HfSiO4 (space group Cmmm) by PBEsol -> cell volume V 121.2 Å³, number of atoms in the cell 12
cubic Li2AgIn (space group Fm-3m, #225) by LDA -> volume of the unit cell 246.8 Å³, number of atoms in the cell 16
monoclinic CaCuZnMnSe4 (space group Cm, #8) by r²SCAN -> unit cell volume 2216 Å³, number of atoms in the cell 96
cubic AlTa3N4 (space group Pm-3m, #221) by r²SCAN -> volume of the conventional unit cell 82.64 Å³, number of atoms in the cell 8